r²SCAN+rVV10 predicts that amorphous Ti92La8 oxide (remark: a learned potential made the glass) has a density of 4.190 g/cm³, a Young's modulus of 116.469 GPa, a mean coordination of the cations of 5.851, a mean bond length of 2.004 Å and a formation energy of -3.347 eV/atom.

r²SCAN+rVV10 predicts that monoclinic HfSn₂S₄ (C2/m) has a density of 4.81 g/cm³, an energy above competing phases of 33 meV/atom and a cohesive energy of 4.75 eV/atom.

r²SCAN+rVV10 gives cubic ordered Mg₀.₇₅Cd₀.₂₅S (P4̄3m) a density of 2.82 g/cm³, an energy above competing phases of 44 meV/atom and a cohesive energy of 3.81 eV/atom.

r2SCAN meta-GGA predicts that orthorhombic PtAlNbO₆ (Pbcn) has a density of 7.37 g/cm³, an energy above competing phases of 43 meV/atom and a cohesive energy of 5.86 eV/atom.